First-principles data

DFT-PBEsol predicts that Bi1 Hf2 Sb1 Ti4 (space group P-1) has a mean density of states in a window of roughly ±0.4 eV centred on E_F of 0.777 states/eV per atom and a ΔE_mix vs. Cmcm HfTi2Sb and Cmcm HfTi2Bi of 4.309 meV atom⁻¹.
DFT-r2SCAN gives Ga1 Mn2 N1 Ta3 (space group Fd-3m) a K_0 of 192 GPa.
DFT-r2SCAN gives Al4 Si2 Sr3 (space group C2/m) an atomic volume of 26.1 Å³/atom.
DFT-r2SCAN gives Mn6CoRu5 (space group Immm) a ρλ product along the least favorable axis of 13.2 ×10⁻¹⁶ Ω m² and a degree of transport spin polarisation of 25 %.
WC predicts that SrPdO3 (space group P63/mmc) has an electron effective mass of 0.96 m_0.
DFT-PBEsol predicts that Al7 Mo1 (space group P2/m) has a minimum optical phonon frequency ω_min at the Γ point (imaginary modes negative) of 99.91 cm^-1 and an electronic mean free path ℓ at 300 K of 5.635 nm.
DFT-PBEsol gives Cd4 Sr1 (space group I4/mmm) (constrained to the SrIn4 lattice) a computed energy gap of 0.00 eV.
DFT-HSE06 gives BaSiF6 (space group Fm-3m) a computed E_g^dir of 9.05 eV and a computed band gap including spin-orbit coupling of 9.04 eV.
r2SCANh gives TiPoO4 (space group Cc) a magnetization M of 0.00 μB per atom.
r2SCAN+U+rVV10 predicts that Cl6 Mn1 Rb2 (space group Fm-3m) has a Rb RMS displacement per axis at 0 K of 0.055 Å, a Mn RMS displacement per axis at 0 K of 0.045 Å and a Cl RMS displacement per axis at 0 K of 0.062 Å.
r2SCAN with HSE06 band edges gives the point defect Va_Nb in Ga1 Ir2 Nb2 Sb1 (space group I-42d) (at the allowed chemical potentials that minimize its formation energy) a defect formation energy E^f for a mid-gap Fermi level of 3.24 eV.
DFT-HSE06 gives Ba1 C4 Ca3 O12 (space group R32) a computed energy gap of 6.72 eV.
r2SCAN+SOC gives electrons in B10 Ba2 O17 (space group P-1) a 300 K Seebeck coefficient when doped to 1e+18 carriers per cubic centimeter of -429 μV K⁻¹, a 300 K Seebeck coefficient when doped to 1e+19 carriers per cubic centimeter of -237 μV K⁻¹ and a 300 K Seebeck coefficient when doped to 1e+20 carriers per cubic centimeter of -87 μV K⁻¹.
r2SCAN with HSE06 band edges gives a Ni3Ir/a-HfO2 stack (remark: a learned potential made the glass; doubtful) a hole injection barrier of 3.46 eV.
DFT-r2SCAN gives B19 MoIr (space group Pmma) (ε_biax = +2% in the (001) plane) (remark: doubtful: differences from other cells or methods may come from unequal k-meshes, smearings or other settings) a minimum optical phonon frequency ω_min at the Γ point (imaginary modes negative) of 28.55 cm^-1.
r2SCAN+rVV10 gives Br1 I1 Pa1 (space group C2/m) a Pa 6d orbital occupancy per atom of 2.9, a Pa 5f orbital occupancy per atom of 1.7, a centre of gravity of the occupied Pa 5f states with respect to the top of the valence band of -0.89 eV, an I 5p orbital occupancy per atom of 5.0, a centre of gravity of the occupied I 5p states with respect to the top of the valence band of -3.92 eV and a Br 4p orbital occupancy per atom of 5.1.